{"compound": "(0 0 1)-oriented AlMn3Sc2 surface", "space_group": "#5", "method": "DFT (r2SCAN)", "γ_surf [J m-2]": 1.7}
{"compound": "(1 0 1)-oriented CuRhSm2 surface", "space_group": "#11", "method": "DFT (r2SCAN)", "γ_surf [J m-2]": 1.1}
{"compound": "BaFe4InO7", "space_group": "P21", "system": "(001) surface, ending in O over Fe, O and Fe", "method": "r2SCAN+U", "γ_surf [J m-2]": 0.9}
{"compound": "(0 0 1)-oriented Cu2Te2O5Cl2 surface", "space_group": "#81", "system": "Cu2O2 termination above 2 Cl", "method": "DFT (r2SCAN)", "γ_surf [J m-2]": 0.3}
{"compound": "(10-14)-oriented Pd7Sr3B2 surface", "space_group": "#166", "method": "DFT (r2SCAN)", "γ_surf [J m-2]": 1.0}
{"compound": "(0 1 0)-oriented V4Bi6SrO20 surface", "space_group": "#2", "method": "DFT (r2SCAN)", "remark": "perhaps lowered by a distortion", "γ_surf [J m-2]": 0.6}
{"compound": "(0 1 0)-oriented TaTi2Hf3N6 surface", "space_group": "#12", "system": "thickness t = 9.3 Å", "method": "DFT-PBEsol", "γ_surf [J m-2]": 2.7}
{"compound": "Cs3Zn3As2P", "space_group": "Cmcm", "system": "(201) surface", "method": "DFT (r2SCAN)", "γ_surf [J m-2]": 0.3}
{"compound": "(0 1 0)-oriented NiTaHfSi2 surface", "space_group": "#12", "system": "thickness t = 5.7 Å", "method": "DFT-PBEsol", "γ_surf [J m-2]": 2.7}
{"compound": "(10-11)-oriented cuprous chromite surface", "space_group": "#194", "system": "a half-occupied layer of Cr termination above O", "method": "r2SCAN+U", "γ_surf [J m-2]": 1.6}
{"compound": "(1 0 2)-oriented SnGa2Te surface", "space_group": "#122", "method": "r2SCAN+rVV10", "γ_surf [J m-2]": 0.7}
{"compound": "(1 0 0)-oriented NbSiAs surface", "space_group": "#129", "system": "a half-occupied layer of NbSiAs termination above NbSiAs", "method": "DFT (r2SCAN)", "γ_surf [J m-2]": 2.0}
{"compound": "(0 0 1)-oriented GaPd4Mg3 surface", "space_group": "#139", "system": "a half-occupied layer of MgGa termination above 2 Pd", "method": "DFT (r2SCAN)", "γ_surf [J m-2]": 1.5}
{"compound": "(1 1 0)-oriented La5Ca surface", "space_group": "#123", "system": "thickness t = 10.3 Å", "method": "r2SCAN+SOC", "remark": "doubtful: it includes the strain energy of another functional's geometry", "γ_surf [J m-2]": 0.7}
{"compound": "(2 0 1)-oriented ε-FeSi-type nickel monosilicide surface", "system": "spin-restricted", "method": "DFT (r2SCAN)", "γ_surf [J m-2]": 0.9}
{"compound": "(2 2 1)-oriented Ag3Mg4NaSb4 surface", "space_group": "#215", "method": "r2SCAN+rVV10", "γ_surf [J m-2]": 0.7}
{"compound": "(1 2 1)-oriented SnBeCu2Te4 surface", "space_group": "#82", "method": "r2SCAN+rVV10", "remark": "may be polar", "γ_surf [J m-2]": 0.6}
{"compound": "(1 0 0)-oriented Nb5Hf surface", "space_group": "#65", "method": "DFT (r2SCAN)", "γ_surf [J m-2]": 2.1}
{"compound": "(2 1 3)-oriented SnHgCuAgSe4 surface", "space_group": "#82", "method": "DFT (r2SCAN)", "γ_surf [J m-2]": 0.4}
{"compound": "(0 0 1)-oriented Re2CrCa2O12 surface", "space_group": "#4", "system": "spin-restricted", "method": "DFT (r2SCAN)", "γ_surf [J m-2]": 0.3}
{"compound": "(10-10)-oriented GaMgY surface", "space_group": "#189", "system": "Y termination above Ga", "method": "DFT (r2SCAN)", "γ_surf [J m-2]": 1.4}
{"compound": "(0 1 0)-oriented Pt2KRbO4 surface", "space_group": "#38", "system": "thickness t = 9.5 Å", "method": "DFT (LDA)", "remark": "doubtful: it includes the strain energy of another functional's geometry", "γ_surf [J m-2]": 0.3}
{"compound": "(0 1 2)-oriented AgLaCaSe3 surface", "space_group": "#62", "method": "DFT (r2SCAN)", "γ_surf [J m-2]": 0.7}
{"compound": "(3 1 -1)-oriented iron(II) oxide surface", "space_group": "#15", "method": "DFT (r2SCAN)", "γ_surf [J m-2]": 0.3}